Simulation summary

DFT (PBEsol) run on GaAl4P5 (Imm2) finished: volume of the unit cell (20 atoms) = 408.0 Å³
DFT (r2SCAN) run on orthorhombic SiN (Cmc21) finished: volume of the unit cell = 201.4 Å³, number of formula units Z = 8, volume per atom = 12.59 Å³
PET-OMat-S (machine-learned potential) run on tetragonal HfIr5Al4 (P4/mmm) finished: volume of the unit cell = 144.3 Å³, number of formula units Z = 1
DFT (PBEsol) run on rhombohedral NaSn2As2 (R-3m) finished: volume of the unit cell (hexagonal axes) = 382.0 Å³, number of formula units Z = 3
DFT (r2SCAN) run on cubic BaCa3Mg (Pm-3m) finished: volume of the unit cell (Z = 3) = 634.7 Å³
MACE-MPA-0 (machine-learned potential) run on trigonal MoNb2N3 (P-3m1) (remark: doubtful: it relaxed to a cell whose proportions differ from the given one's by over 8%) finished: volume of the unit cell = 65.48 Å³, number of formula units Z = 1
DFT (PBEsol) run on hexagonal InGaO3 (P63/mmc) finished: volume of the unit cell (Z = 2) = 115.8 Å³
r2SCAN+U run on triclinic Co2HAsO6 (P1) finished: volume of the unit cell (Z = 1) = 92.80 Å³, volume per atom = 9.280 Å³
DFT (PBE) run on chalcopyrite AgAlS2 finished: volume of the unit cell = 346.0 Å³, number of atoms in the cell = 16, volume per atom = 21.62 Å³
r2SCAN+rVV10 run on monoclinic Na2SnGeI3Br3 (P21/m) finished: volume of the unit cell (20 atoms) = 663.8 Å³
DFT (PBEsol) run on ScInAlN3 (P3m1) finished: volume of the unit cell = 64.03 Å³, number of formula units Z = 1
DFT (PBEsol) run on K2TaSbO6 (Fm-3m) finished: volume of the unit cell (40 atoms) = 501.7 Å³
DFT (r2SCAN) run on SrLuCuSe3 (Cmcm) finished: volume of the unit cell (Z = 4) = 570.5 Å³, volume per atom = 23.77 Å³
HISS run on rhombohedral Y2In2BN5 (R-3m) finished: volume of the unit cell (hexagonal axes, 30 atoms) = 348.5 Å³
revPBE run on AlB2-type ZrB2 (P6/mmm) finished: volume of the unit cell = 31.21 Å³, number of formula units Z = 1
DFT (r2SCAN) run on NaCaSi2 (Cmcm) finished: volume of the unit cell (16 atoms) = 383.8 Å³, volume per atom = 23.99 Å³
hybrid DFT (HSE06) run on tetragonal CdGa2SnAs4 (I-42m) finished: volume of the unit cell = 408.8 Å³, number of atoms in the cell = 16
DFT (PBEsol) run on monoclinic AuSnSb (C2) finished: volume of the unit cell (12 atoms) = 329.3 Å³
DFT (PBEsol) run on Be3Zn5S8 (P3m1) finished: volume of the unit cell (Z = 1) = 277.4 Å³
vdW-DF-cx run on tetragonal Cs2Ag2TiS4 (P42/mcm) finished: volume of the unit cell (18 atoms) = 481.0 Å³, volume per atom = 26.72 Å³
DFT (r2SCAN) run on tetragonal Sc2SiTe (I41/amd) finished: volume of the unit cell (Z = 4) = 371.4 Å³
DFT (PBE) run on rhombohedral PbMgSe2 (R-3m) finished: volume of the unit cell (hexagonal axes, 12 atoms) = 304.4 Å³
DFT (r2SCAN) run on rhombohedral Mg2Zn3S3Te2 (R3m) finished: volume of the unit cell (hexagonal axes) = 732.7 Å³, number of atoms in the cell = 30, volume per atom = 24.42 Å³
DFT (r2SCAN) run on orthorhombic Y2GaSe (Cmcm) finished: volume of the unit cell = 381.8 Å³, number of atoms in the cell = 16
hybrid DFT (HSE06) run on rhombohedral RbAlIn2I6 (R3) finished: volume of the unit cell (hexagonal axes) = 1370 Å³, number of formula units Z = 3
DFT (r2SCAN) run on orthorhombic PtNiGe (Pmmn) finished: volume of the unit cell = 83.25 Å³, number of formula units Z = 2, volume per atom = 13.87 Å³
DFT (r2SCAN) run on trigonal Mg2ZnO3 (P-3m1) finished: volume of the unit cell (6 atoms) = 56.64 Å³
Buckingham (force field) run on TiO2 (P3221) finished: volume of the unit cell (Z = 3) = 192.6 Å³
DFT (PBEsol) run on cubic La3Sn (Pm-3m) finished: volume of the unit cell = 120.9 Å³, number of formula units Z = 1
DFT-LDA run on orthorhombic AlB3N2As2 (Pmm2) finished: volume of the unit cell = 103.8 Å³, number of formula units Z = 1
DFT (PBEsol) run on cubic Mg3BePo4 (P-43m) finished: volume of the unit cell (8 atoms) = 265.8 Å³
DFT-LDA run on AlN (P-6m2) finished: volume of the unit cell (4 atoms) = 44.80 Å³